Simulation summary

Q: What does r2SCAN with HSE06 band edges give for an O monovacancy in LAO (LaAlO3) (Cmcm) (site 8f at 0 0.31 0.09, in the growth that favours it most)?
A: The formation energy with Fermi level at valence band top (charge +2) is -5.51 eV, the formation energy with Fermi level at valence band top (charge +1) is -2.83 eV, the formation energy with Fermi level at valence band top (charge 0) is 0.98 eV, the formation energy with Fermi level at valence band top (charge -1) is 6.67 eV and the formation energy with Fermi level at valence band top (charge -2) is 12.70 eV.

Q: What does r2SCAN+U give for Be3Cu2O4 (R-3m)?
A: The volume is 8.8 Å³/atom.

Task: estimate the r2SCAN with spin–orbit coupling result for electron transport in CsH5P2O6 (C2/c).
Answer: Seebeck coefficient at 900 K (doping 1e+18 per cm³) -719 μV/K, Seebeck coefficient at 900 K (doping 1e+19 per cm³) -520 μV/K, Seebeck coefficient at 900 K (doping 1e+20 per cm³) -323 μV/K and Seebeck coefficient at 900 K (doping 1e+21 per cm³) -133 μV/K

Q: What does HSE06 give for HfNiTeO6 (P-31c)?
A: The theoretical least direct gap is 4.47 eV and the theoretical band gap with spin-orbit coupling is 4.26 eV.

Q: What does r²SCAN give for AlCu2Sr (P63/mmc)?
A: The net moment is 0.00 μB/atom.

Q: What does r²SCAN give for Er3Pt2Ga9 (Immm)?
A: The reflectance (450 nm) is 56 %, the reflectance (550 nm) is 56 %, the reflectance (633 nm) is 57 % and the reflectance (650 nm) is 57 %.

Q: What does r²SCAN give for Y4MgAg2Au (R-3m)?
A: The electrons per atom (filled shells, Y 4d) is 2.2, the band centre from the Fermi level (filled shells, Y 4d) is -1.83 eV, the electrons per atom (filled shells, Ag 4d) is 9.7, the band centre from the Fermi level (filled shells, Ag 4d) is -5.13 eV, the electrons per atom (filled shells, Au 5d) is 9.5 and the band centre from the Fermi level (filled shells, Au 5d) is -5.19 eV.

Q: What does r²SCAN give for the (10-3) surface of LiMgTi2TaC2O3 (P21/m)?
A: The surface energy is 1.26 J/m2.

Task: estimate the r2SCAN with spin–orbit coupling result for electron transport in dehydroxylated pyrophyllite (Al2Si4O11) (P-1).
Answer: Seebeck coefficient at 900 K (doping 1e+18 per cm³) -550 μV/K, Seebeck coefficient at 900 K (doping 1e+19 per cm³) -353 μV/K and Seebeck coefficient at 900 K (doping 1e+20 per cm³) -169 μV/K

Task: estimate the r²SCAN result for AuNb3 (P4/mmm).
Answer: width of hyperbolic range 0.00 eV and mean interband ε2 from 800 to 2500 nm 49

Q: What does r²SCAN give for Al2GaInS6 (C2/c)?
A: The energy of formation is -0.93 eV/atom.

Q: What does TM give for nickel phosphorus triselenide (NiPSe3) (R-3) (remark: not the ground state)?
A: The largest spin moment on one atom is 1.293 μB.

Q: What does r²SCAN give for SrCaNCl (P63mc)?
A: The energy of formation is -1.73 eV/atom.

Task: estimate the r²SCAN result for berlinite (aluminium phosphate) (P3121) (at 300 K).
Answer: median speed (heat carriers along the worst direction) 2.2 km/s

Q: What does r²SCAN give for FeCaSrRaS6 (F-43m)?
A: The volume is 23.9 Å³/atom.

Q: What does r2SCAN+rVV10 with HSE06 band edges give for Co incorporated on the Cu sublattice in HgCu2SiTe3S (Cm) (remark: further charges may be stable)?
A: The emission width at 300 K (electron capture at charge +1) is 0.23 eV.

Q: What does r2SCAN+rVV10 give for cubic RuS2(100) with a tetragonal Ba2SnO4(001) overlayer?
A: The work of separation is 0.55 J/m², the shortest distance across is 3.23 Å and the interface dipole is -1.02 eV.

Q: What does TM give for GaPd2Sc (P4/mmm)?
A: The energy of formation is -0.76 eV/atom.

Task: estimate the r2SCAN with spin–orbit coupling result for MoW7Se16 (P-6m2) (remark: The undoped crystal's own electrons and holes change the coefficient by 10 μV/K or more up to 10¹⁸ per cm³ at 900 K, and the second set's often at heavier doping and lower temperature too. Those values hang on the gap, and on giving electrons and holes the same relaxation time. r2SCAN usually makes a gap too narrow. HSE06 gives these bands a gap of 1.40 eV).
Answer: undoped conductivity over relaxation time (600 K) 0.00030 ×10¹⁸ per Ω m s and undoped conductivity over relaxation time (900 K) 0.017 ×10¹⁸ per Ω m s

Task: estimate the r2SCAN+rVV10 result for Eu2IBr3 (P63mc).
Answer: field gradient Vzz (I) 1.06 ×10²¹ V/m², field gradient's asymmetry (I) 0.00, quadrupole coupling size (I) 17.6 MHz and highest NQR line (I) 5.27 MHz

Task: estimate the r²SCAN result for Pd6Ba2SiAs (R-3m).
Answer: field gradient Vzz (Ba) -5.24 ×10²¹ V/m², field gradient's asymmetry (Ba) 0.00, quadrupole coupling size (Ba) 29.9 MHz, highest NQR line (Ba) 15.0 MHz, field gradient Vzz (Si) -5.65 ×10²¹ V/m² and field gradient's asymmetry (Si) 0.00

Task: estimate the HSE06 result for a random solid solution of YV0.5P0.5O4 (I41/amd).
Answer: theoretical band gap with spin-orbit coupling 4.75 eV and theoretical gap bowing 6.05 eV

Q: What does r²SCAN give for Ti3Zr3Ge2As (P-62m) (+1% biaxial strain in the (0001) plane)?
A: The strain normal to the (0001) plane is -1.067 %.

Q: What does r²SCAN give for GaCuPdZr (F-43m)?
A: The volume is 15.7 Å³/atom.